Calculated properties

r2SCAN gives HfTi2Se (Cmcm) a unit cell volume of 278.2 Å³, a number of atoms in the cell of 16 and a volume per atom of 17.38 Å³. r²SCAN+rVV10 gives the bismuth indium telluride Bi₄InTe₇ (P3̄m1, trigonal) a cell volume V of 409.2 Å³ and a number of formula units Z of 1. r2SCAN gives the vanadium oxide VO (R3̄, rhombohedral) a conventional cell volume (hexagonal axes, Z = 18) of 370.4 Å³ and a volume per atom of 10.29 Å³. PBE predicts that Zn₃SeTe₂ (P6₃mc, hexagonal) has a cell volume V (12 atoms) of 330.6 Å³. PBE gives the aluminum gallium oxide Al₃GaO₆ (Cm, monoclinic) a unit cell volume of 200.5 Å³ and a number of formula units Z of 2. r²SCAN+rVV10 predicts that Ti₃NbCd₂AlPbC₂ (R3̄m, rhombohedral) has a unit cell volume (hexagonal axes, Z = 6) of 979.8 Å³. PBEsol gives the Co-Pt-Ni compound Co₄Pt₅Ni (P4/mmm, tetragonal) a unit cell volume (10 atoms) of 129.4 Å³. r2SCAN gives the titanium gallium nitride Ti₃GaN (Pm3̄m, cubic) a unit-cell volume of 68.50 Å³ and a number of formula units Z of 1. MACE-MPA-0 (machine-learned potential) predicts that ScGa2AlN4 (Cm) has a volume of the unit cell of 478.3 Å³ and a number of formula units Z of 6. r2SCAN gives the potassium copper silver arsenide K₃CuAg₂As₂ (C2/m, monoclinic) a unit cell volume of 424.3 Å³ and a number of atoms in the cell of 16. PBE predicts that the mercury lead phosphide Hg₂PbP₂ (P4̄m2, tetragonal) has a cell volume V of 120.5 Å³ and a number of formula units Z of 1. PET-MAD-S 1.6 (machine-learned potential) predicts that KSnAs (P63mc) has a unit cell volume (Z = 2) of 188.5 Å³.